DFT results

gallium aluminum fluoride (GaAlF₆) (R-3, no. 148), S replacing F; r2SCAN with HSE06 band edges (remark: further charges may be stable); emission FWHM at room temperature for hole capture in charge state -1: 0.76 eV
MoErO₄Cl (C2/m, no. 12), S replacing Cl; r2SCAN with HSE06 band edges; emission FWHM at room temperature for hole capture in charge state -1: 0.53 eV
moganite (SiO2) (C2/c), As on Si's site, site 8f at 0.17 0.25 0.15; r2SCAN with HSE06 band edges; emission FWHM at room temperature for hole capture in charge state 0: 0.99 eV
Zr₂ON₂ (P1, no. 1), C replacing N, 1a (0.98, 1.0, 0.74); r2SCAN with HSE06 band edges; free-to-bound emission linewidth at room temperature (electron capture in charge state 0): 0.47 eV
GaAl3N4 (Pm), C on N's site, site 1a at 0.39 0 1.0; r2SCAN with HSE06 band edges; free-to-bound emission linewidth at room temperature (electron capture in charge state 0): 0.59 eV
BaZn₃V₂O₁₀H₂ (R-3m, no. 166), Al replacing Zn; r2SCAN with HSE06 band edges (remark: further charges may be stable; By its imaginary polar vibration the perfect crystal would distort at 0 K, and these numbers are for the undistorted form); emission FWHM at room temperature for hole capture in charge state 0: 0.76 eV
aluminum tantalate (AlTaO₄) (C2/m, no. 12), N replacing O, crystallographic site 4i, (x, y, z) = (0.36, 0, 0.3); r2SCAN with HSE06 band edges (remark: further charges may be stable); free-to-bound emission linewidth at room temperature (electron capture in charge state 0): 0.71 eV
bismuth magnesium vanadium oxide (BiMgVO₅) (P2₁/c, no. 14), N replacing O, Wyckoff position 4e at (0.3, 0.57, 0.83); r2SCAN with HSE06 band edges; free-to-bound emission linewidth at room temperature (electron capture in charge state 0): 0.67 eV